* HgZn2S3 in Imm2: DFT-PBEsol lowest q = 0 optical phonon frequency ν_opt (minus sign if imaginary) 41.71 cm^-1, average κ_L at 300 K 4.687 W/m·K, Tr(κ_L)/3 at 300 K with zero isotopic mass variance 4.770 W/m·K
* Pb0.867Ag0.133Te in Fm-3m, random alloy: r2SCAN+rVV10 enthalpy of mixing 36.4 meV atom⁻¹, regular solution parameter Ω 0.631 eV per shared site, net magnetic spin moment μ_spin 0.00 μB/atom, volumetric mass density 8.14 g/cm³, relative volume of mixing ΔV_mix/V_Vegard 0.2 %
* 3R-AgRhO2(01-12) surface: DFT-r2SCAN γ_surf 1.2 J/m²
* CdLaZnIn2 in I4mm: AM05 mean atomic volume 24 Å³ per atom
* Mg3BN3 in P4/mmm, uniaxial strain ε = +2.4% along [110]: PET-OMat-S (machine-learned potential) energy relative to the unstrained structure 2.092 meV atom⁻¹, axial stress under uniaxial loading (tensile positive) 2.530 GPa
* 4H-SiC in P63mc, complex formed by a substitutional germanium impurity at the silicon site and a substitutional boron impurity at the silicon site: DFT-r2SCAN binding energy E_b ((B_Si-Ge_Si)⁻ formed from B_Si⁻ + Ge_Si⁰, positive if bound) 0.05 eV
* Ba2PtAg in P21/m: DFT-r2SCAN shear modulus G 15.1 GPa, modulus of elasticity in tension 39.4 GPa, lateral contraction ratio ν 0.31, volumetric mass density 7.39 g/cm³, bulk modulus (K) 33.7 GPa, universal elastic anisotropy index 0.23
* CaIn2S4 in Cccm, interstitial hydrogen atom, at the defect's most favorable μ limit: r2SCAN with HSE06 band edges (remark: further charges may be stable) formation energy for E_F in the middle of the band gap 1.32 eV
* Sr2ScGaO5 in Cmc21: r2SCAN + spin-orbit coupling valence-band spin-splitting energy 0.00 meV, spin-splitting energy ΔE (CB) 0.00 meV
* YAg2Si2(101) surface in I4/mmm, outermost layer Ag, subsurface Si and, on the other side, outermost layer Y, subsurface Ag: DFT-r2SCAN mean surface excess energy per unit area 1.42 J/m², average tensile surface stress (τ_11 + τ_22)/2 0.7 N/m
* PtZr6Br15 in Im-3m: r2SCAN+rVV10 CIELAB lightness L* 51, color coordinate a* 6, CIE 1976 b* coordinate -10, metric chroma C*_ab 12
* SrAg2SnF8 in P2/m: DFT-r2SCAN centroid of the Ag-projected phonon DOS 82 cm^-1, centroid of the Sr-projected phonon DOS 126 cm^-1, centroid of the Sn-projected phonon DOS 207 cm^-1, centroid of the F-projected phonon DOS 275 cm^-1
* WRuN in C2/m: DFT-PBEsol mean atomic volume 11 Å³ per atom
* In2GeS in I-42d: r2SCAN+rVV10 electron density-of-states effective mass 0.042 m_0, CB effective density of states at 300 K 2.2e+17 cm⁻³, energy separation between the two lowest conduction bands 1.53 eV, hole effective mass m_h* 0.98 m_0, m_h* (DOS) 3.6 m_0, effective density of states in the valence band at 300 K 1.7e+20 cm⁻³
* ZrRuIrSi2 in I-4m2: SevenNet-0 (machine-learned potential) c44 9.34 GPa, Poisson's ratio (Voigt–Reuss–Hill average) 0.433, longitudinal sound speed in the polycrystalline material 4.831 km s⁻¹, transverse elastic wave velocity in the polycrystal 1.664 km s⁻¹, Debye temperature from elastic wave velocities 225.0 K
* Na3H2F in C2/c: DFT-r2SCAN mean atoms-in-molecules (AIM) charge on Na 0.85 e, mean atoms-in-molecules (AIM) charge on H -0.81 e, mean atoms-in-molecules (AIM) charge on F -0.92 e